Sr3GeO5 (space group P-43m, #215) / DFT-PBEsol / unit-cell volume 147.5 Å³ / number of formula units Z 1
Ag2Cu3NiSn2 (space group Pm, #6) / DFT (LDA) / volume of the conventional unit cell 116.1 Å³ / number of formula units Z 1 / volume per atom 14.52 Å³
AlBN2 (space group P-4m2, #115) / DFT-PBEsol / unit cell volume (Z = 2) 64.17 Å³ / volume per atom 8.022 Å³
BiMgSbO6 (space group P312) / hybrid DFT (HSE06) / cell volume 110.2 Å³ / number of atoms in the cell 9
W2S3Se (space group P3m1, #156) / PBE+D3(BJ) / unit cell volume 107.9 Å³ / number of formula units Z 1 / volume per atom 17.98 Å³
α-Ti / DFT (r2SCAN) / volume of the unit cell (2 atoms) 34.61 Å³
Ba2AuSi (space group R3m) / MS-B86bl / conventional cell volume (hexagonal axes, 12 atoms) 475.5 Å³
ZrVMn (space group Imma, #74) / DFT (r2SCAN) / unit cell volume 199.2 Å³ / number of formula units Z 4
NbWO4 (space group Cmmm, #65) / AM05 / conventional cell volume (Z = 2) 136.1 Å³
Hf2ZnGa3 (space group R-3m) / PET-MAD-S 1.6 (machine-learned potential) / conventional cell volume (hexagonal axes) 295.2 Å³ / number of formula units Z 3
CsRbGa2S4 (space group C2, #5) / vdW-DF2 / unit cell volume 512.7 Å³ / number of formula units Z 2 / volume per atom 32.04 Å³
InS (space group R3m) / PBE+D3(BJ) / volume of the unit cell (hexagonal axes, 12 atoms) 314.6 Å³
SrPtTeO6 (space group P312, #149) / SevenNet-l3i5 (machine-learned potential) / unit cell volume (Z = 1) 132.6 Å³
KMo3S3 (space group P63/m, #176) / PET-OMAD-S+D3(BJ) (machine-learned potential) / unit cell volume 262.7 Å³ / number of atoms in the cell 14
Cs2KYF6 (space group Fm-3m, #225) / SevenNet-0 (machine-learned potential) / cell volume V (40 atoms) 888.7 Å³ / volume per atom 22.22 Å³
Y27BN26 (space group Fm-3m, #225) / r2SCANh / cell volume 3186 Å³ / number of atoms in the cell 216